At the DFT-r2SCAN level, Mo₃Zr₄ [#191] shows an average volume of zirconium atoms by Bader partitioning of 18.0 Å3 and an average volume of molybdenum atoms by Bader partitioning of 21.7 Å3.
At the DFT-r2SCAN level, CsLuTe3O8 [R-3] shows an average volume of cesium atoms by Bader partitioning of 35.4 Å3, an average volume of lutetium atoms by Bader partitioning of 12.1 Å3, an average volume of tellurium atoms by Bader partitioning of 17.0 Å3 and an average volume of oxygen atoms by Bader partitioning of 15.6 Å3.
At the r²SCAN+U level, Na2TlUCl6 [R3] shows an average volume of sodium atoms by Bader partitioning of 9.5 Å3, an average volume of thallium atoms by Bader partitioning of 33.4 Å3, an average volume of uranium atoms by Bader partitioning of 22.6 Å3 and an average volume of chlorine atoms by Bader partitioning of 35.9 Å3.
According to DFT-r2SCAN, Cd₁₁Pr [#221] has an average volume of praseodymium atoms by Bader partitioning of 24.5 Å3 and an average volume of cadmium atoms by Bader partitioning of 22.5 Å3.
According to r²SCAN+rVV10, C₆H₁₀EuN₃O₁₁P₂ [#15] has an average volume of europium atoms by Bader partitioning of 14.5 Å3, an average volume of carbon atoms by Bader partitioning of 7.7 Å3, an average volume of phosphorus atoms by Bader partitioning of 3.5 Å3, an average volume of oxygen atoms by Bader partitioning of 16.4 Å3, an average volume of nitrogen atoms by Bader partitioning of 9.1 Å3 and an average volume of hydrogen atoms by Bader partitioning of 5.0 Å3.
At the DFT-r2SCAN level, Au₄MgPd₃ [#21] shows an average volume of magnesium atoms by Bader partitioning of 5.5 Å3, an average volume of palladium atoms by Bader partitioning of 16.8 Å3 and an average volume of gold atoms by Bader partitioning of 18.7 Å3.
According to DFT-r2SCAN, Ca₅Ga₄Zn [#123] has an average volume of calcium atoms by Bader partitioning of 14.9 Å3, an average volume of zinc atoms by Bader partitioning of 32.8 Å3 and an average volume of gallium atoms by Bader partitioning of 33.9 Å3.
At the r²SCAN+U level, O₈P₂PuSr [#12] shows an average volume of strontium atoms by Bader partitioning of 17.7 Å3, an average volume of plutonium atoms by Bader partitioning of 16.4 Å3, an average volume of phosphorus atoms by Bader partitioning of 2.8 Å3 and an average volume of oxygen atoms by Bader partitioning of 16.2 Å3.